DFT results

Ba2ThAs2 (#164)
functional: DFT (PBEsol)
volume of the unit cell (5 atoms): 188.0 Å³

Y2ZrIr (#62)
functional: r2SCAN meta-GGA
cell volume: 407.8 Å³
number of atoms in the cell: 16
volume per atom: 25.49 Å³

Mn4Fe3Al (#69)
functional: r2SCAN meta-GGA
volume of the unit cell (32 atoms): 401.6 Å³

Ir2PdNiGe4 (#6)
functional: MACE-MPA-0 (machine-learned potential)
cell volume (Z = 1): 123.9 Å³

3R-molybdenum diselenide
functional: rev-vdW-DF2
volume of the conventional unit cell (hexagonal axes): 184.3 Å³
number of atoms in the cell: 9

NbSn13 (#83)
functional: DFT (PBEsol)
unit cell volume: 377.3 Å³
number of atoms in the cell: 14

TiNiSi2 (Pmn21)
functional: DFT-LDA
volume of the unit cell: 98.64 Å³
number of formula units Z: 2
volume per atom: 12.33 Å³

CoFe7 (#225)
functional: r2SCAN meta-GGA
remark: doubtful
volume of the unit cell: 381.5 Å³
number of atoms in the cell: 32
volume per atom: 11.92 Å³

TaCo2B3 (#62)
functional: r2SCAN meta-GGA
unit cell volume (24 atoms): 212.2 Å³

Al2SiSe (I-42d)
functional: PET-OMat-S (machine-learned potential)
cell volume: 382.9 Å³
number of atoms in the cell: 16

AcHf4N6 (Cmcm)
functional: r2SCAN meta-GGA
cell volume: 581.2 Å³
number of formula units Z: 4
volume per atom: 13.21 Å³

YAuS2 (#166)
functional: HSE06 hybrid DFT
volume of the conventional unit cell (hexagonal axes): 321.9 Å³
number of formula units Z: 3

K2YScTe4 (#10)
functional: DFT-LDA
unit-cell volume: 252.3 Å³
number of formula units Z: 1
volume per atom: 31.54 Å³

Hf2PtSe4S2 (#8)
functional: rev-vdW-DF2
unit cell volume (Z = 2): 411.7 Å³

KHf2Se4 (#10)
functional: DFT (PBE)
unit-cell volume (7 atoms): 201.5 Å³

Pd2CuAl3 (#164)
functional: r2SCAN meta-GGA
unit cell volume (Z = 1): 82.80 Å³